Calculated properties

| formula | space group | case | method | result |
|---|---|---|---|---|
| C15H14CoN2O4 | #2 | - | r2SCAN+rVV10 | ΔE to next VB (same spin) 0.00 eV |
| Sr2CuF6(100) slab | #64 | outermost layer a half-occupied layer of Cu, subsurface 2 F | DFT (r2SCAN) | position of filled surface states above the valence band edge 0.49 eV; mean of the two principal surface stresses (tension positive) -1.5 N/m |